First-principles data

Crystal; Symmetry; System; Method; Remark; Result
In2Tl2K2RbI7; I4/mmm; -; r²SCAN; -; "shear modulus 6 GPa; Young's modulus 15 GPa"
MnOSe; Pnma; -; r²SCAN+rVV10; -; mean atomic spin moment of manganese including its induced spin density 3 μB
double perovskite RuYSr2O6; -; at 300 kelvin; r²SCAN; -; "third-order anharmonic force in classically sampled thermal configurations as a percent of the harmonic force 15; four-phonon share of heat-carrying phonon scattering in per cent 10; wave-like tunneling share of κL in percent 13"
GaCuTiSc; F-43m; -; r²SCAN; -; "absorption cross section per unit volume of a small sphere in water from 400 to 700 nm 17 μm²/μm³; absorption cross section per unit volume of a small sphere in water from 700 to 1350 nm 5.9 μm²/μm³"
Na2SeO4; Fddd; holes; r²SCAN+SOC; The holes are so heavy that they may hop rather than move in bands, which the calculation assumes; "thermoelectric power (TEP) at 900 K with doping of 1e+18 per cubic centimetre 849 μV K⁻¹; thermoelectric power (TEP) at 900 K with doping of 1e+19 per cubic centimetre 651 μV K⁻¹; thermoelectric power (TEP) at 900 K with doping of 1e+20 per cubic centimetre 452 μV K⁻¹; thermoelectric power (TEP) at 900 K with doping of 1e+21 per cubic centimetre 253 μV K⁻¹"
Sr2FeAlO6; Fm-3m; -; r²SCAN+U; -; V/N 11 Å³ per atom
Ni4NdSi; Cmmm; -; SevenNet-l3i5 (machine-learned potential); -; V/N 14 Å³ per atom
TaFrN2; Fd-3m; -; r²SCAN; -; V/N 22 Å³ per atom
AuRbS2(100) surface; Cmcm; d_slab = 8.5 Å; r²SCAN; -; E_vac − E_CBM 3.9 eV
InAlO3; R-3; -; DD-r²SCANH with spin-orbit coupling; -; excess of the smallest direct bandgap over the fundamental bandgap at the DD-r2SCANH level 0.20 eV
Tl3KRb4Cl8; R-3m; -; r²SCAN+rVV10; -; "mean Bader charge on rubidium atoms 0.85 e; mean Bader charge on potassium atoms 0.86 e; mean Bader charge on thallium atoms 0.72 e; mean Bader charge on chlorine atoms -0.80 e"
bilayer with CF on top of In2Se3-down; -; -; r²SCAN+rVV10 with HSE06 band edges; this method failed a lab check: barrier for holes; valence-band edge of In2Se3-down above that of CF 3.50 eV
rutile SnO2; -; V_O-mediated Cl_O diffusion, singly positive; r²SCAN; The lowest form has the vacancy as far from the guest as the definition allows, so they may repel, and be kept together only by the definition; "migration energy barrier along the [0 0 1] direction 3.62 eV; maximum saddle-point energy of jumps in which the solute moves 2.29 eV; migration barrier ΔEm in all three dimensions (upper limit) 3.68 eV"
Ti2VB3; Cmcm; -; r²SCAN; -; V/N 10 Å³ per atom
Hf4SnGe; P4/mcc; -; r²SCAN; -; Fermi-level density of states 0.36 per eV per atom
NiCoV2Nb2; Amm2; -; r²SCAN; -; "Vzz(Co) 1.21 ×10²¹ V/m²; EFG asymmetry parameter η at the Co site 0.74; absolute value of eQV_zz/h at the cobalt nucleus 12.3 MHz; frequency of the uppermost Co NQR line 2.47 MHz; Vzz(Ni) 2.99 ×10²¹ V/m²; EFG asymmetry parameter η at the Ni site 0.99"
InBa2Ge; P21/m; -; r²SCAN; -; "stiffness coefficient c44 25.6 GPa; stiffness coefficient c55 13.8 GPa; stiffness coefficient c66 15.7 GPa; stiffness coefficient c15 1.9 GPa; stiffness coefficient c25 1.7 GPa; stiffness coefficient c35 3.3 GPa"
ZnMg7O8; Cmmm; -; r²SCAN+D3(BJ); doubtful: it includes the strain energy of another functional's geometry; formation energy per atom -2.9 eV/atom
MoBrCl3; P-1; -; HSE06; -; computed lowest direct bandgap 1.31 eV
Al4ZrTa; F-43m; -; LDA; -; formation energy per atom -0.4 eV/atom
HfMoSn; I4mm; -; r²SCAN; -; ρλ along the worst axis 246 ×10⁻¹⁶ Ω m²
Pt3Ta2S8; Pbam; at 300 kelvin; r²SCAN; -; "lattice contribution to the thermal conductivity parallel to a 4.6 W/(m·K); κL along b 3.2 W/(m·K); c-axis phonon thermal conductivity kph 39 W/(m·K)"
C8H5NiS3Se2; P21; -; r²SCAN+rVV10; -; computed lowest direct bandgap 0.62 eV
NiSb2F12; P-1; -; r²SCAN+U+rVV10; -; "energy above the hull (EAH) 0.0 meV atom⁻¹; ρ_calc 4.66 g cm⁻³; formation enthalpy with spin-orbit coupling -2.438 eV/atom"